DFT results

[r²SCAN] tetragonal BaLaAg2 (P4/mmm, no. 123): number of electrons in occupied 4d states per Ag atom = 9.8, centroid of the occupied Ag 4d PDOS (E_F = 0) = -5.02 eV
[r2SCAN+rVV10] CdGaSbSe (R3m): u_rms,∥c(Cd, 298 K) = 0.124 angstrom, Cd RMS displacement ⊥ c at 298 K = 0.143 angstrom, u_rms,∥c(Ga, 298 K) = 0.117 angstrom, Ga RMS displacement ⊥ c at 298 K = 0.110 angstrom, u_rms,∥c(Sb, 298 K) = 0.108 angstrom, Sb RMS displacement ⊥ c at 298 K = 0.104 angstrom